orthorhombic Al$_2$GaP$_2$Sb (No. 44)
functional: PBEsol
formation energy: -0.33 eV/atom

Cu2SnGeAs4 (I-4)
functional: r2SCAN
formation energy: -0.02 eV/atom

monoclinic Sr$_2$Ca$_2$Pb$_2$P$_2$BiSb (No. 8)
functional: PBEsol
formation energy: -0.67 eV/atom

tetragonal Ta-V-Rh compound TaVRh$_2$ (No. 123)
functional: r2SCAN
formation energy: -0.49 eV/atom

FeRh2Al3 (P4/mmm)
functional: r2SCAN
formation energy: -0.84 eV/atom

tetragonal cesium silver chloride (Cs$_2$Ag$_2$Cl$_5$) (No. 123)
functional: r²SCAN+rVV10
formation energy: -1.44 eV/atom

monoclinic TiSn$_2$Se$_4$Te$_2$ (No. 12)
functional: HSE06+D3(BJ)
formation energy: -0.56 eV/atom

trigonal tantalum vanadium carbide (Ta$_4$V$_2$C$_3$) (No. 156)
functional: HSE06
remark: doubtful: it includes the strain energy of another functional's geometry
formation energy: -0.68 eV/atom

orthorhombic nickel plutonium hafnium sulfide (NiPu$_2$HfS$_5$) (No. 36)
functional: r2SCAN
formation energy: -1.80 eV/atom

hexagonal W$_3$V$_2$Si$_3$C (No. 193)
functional: r2SCAN
formation energy: -0.31 eV/atom

W4O11Te2 (I4/mmm)
functional: r2SCAN
formation energy: -1.93 eV/atom

In7P5Sb2 (R3m)
functional: MS0
remark: doubtful: it includes the strain energy of another functional's geometry
formation energy: -0.17 eV/atom

cubic Ag-In compound Ag$_7$In (No. 225)
functional: LDA
formation energy: -0.04 eV/atom

hexagonal chromium dinitride (CrN$_2$) (No. 194)
functional: r2SCAN
formation energy: -0.35 eV/atom

Ti6ZnAs2 (P-62m)
functional: r2SCAN
formation energy: -0.67 eV/atom

Ca2TaNb3Ru6 (I4mm)
functional: AM05
remark: doubtful: it includes the strain energy of another functional's geometry
formation energy: -0.17 eV/atom